First-principles data

DFT-r2SCAN gives Nb4Cr5MnFe2 [Amm2] a ΔH_f of 0.1 eV atom⁻¹.
r2SCAN+rVV10 predicts that ordered KTe0.5Se0.5 [Pnma] has a ΔH_f of -1.1 eV atom⁻¹.
r2SCAN+rVV10 predicts that ordered La2Br2.5Cl0.5 [C2/m] has a ΔH_f of -1.9 eV atom⁻¹.
r2SCAN+rVV10 gives YMnInTe3 [Pnma] a ΔH_f of -0.9 eV atom⁻¹.
DFT-r2SCAN predicts that NiIrGe2 [Pmn21] has a ΔH_f of -0.3 eV atom⁻¹.
DFT-PBEsol gives Sc6TeSe4 [C2/m] a ΔH_f of -1.4 eV atom⁻¹.
r2SCAN+rVV10 gives a substitutionally disordered alloy of As2S2.25O0.75 [P21/c] (remark: The cell didn't keep the structure that is given, since its atoms lie 0.36 Å (rms) from their sites, so its values are those of a distorted form) a ΔH_f of -0.4 eV atom⁻¹.
DFT-r2SCAN gives Pt2Ag [P-3m1] a ΔH_f of 0.0 eV atom⁻¹.